Simulation summary

Task: estimate the r2SCAN+rVV10 result for Y2Ni2S5 (space group P3).
Answer: net magnetic moment 0.00 μB/atom

Task: estimate the r2SCAN+rVV10 result for rhombohedral Bi2Sn3Te6 (space group R-3m).
Answer: net magnetic moment 0.00 μB/atom

Task: estimate the r²SCAN result for tetragonal Hf3TaMn4 (space group P4/mmm).
Answer: net magnetic moment 0.67 μB/atom

Q: What does r2SCAN+rVV10 give for tetragonal Ti4CrBi2 (space group I4/mcm) (remark: the magnetic order is undecided)?
A: The net magnetic moment is 0.03 μB/atom.